α-bismuth(III) telluride by optB86b-vdW -> total magnetic moment 0.00 μB per formula unit
SmAsO4 in I41/a by r2SCAN meta-GGA (remark: 4f moments left out) -> total spin moment 0.00 μB per formula unit
UAu2 in P6/mmm by DFT (PBEsol) (remark: not the ground state) -> magnetic moment 2.18 μB/formula unit
Pt2Zn3Sn2 in P63/mmc by r2SCAN meta-GGA -> magnetic moment 0.00 μB per formula unit
TiMnIrPd in #131 by DFT (PBEsol) (remark: another spin order may be lower) -> net magnetic moment 2.80 μB/formula unit
CuRuCo4Ni4 in P2/m by optB88-vdW (remark: another spin order may be lower) -> total magnetization 8.90 μB per formula unit
Pt2VO6 in #136 by r2SCAN+U -> total spin moment per formula unit 0.00 μB
Bi12SnO19 in #146 by r2SCAN+rVV10 -> net moment per formula unit 0.00 μB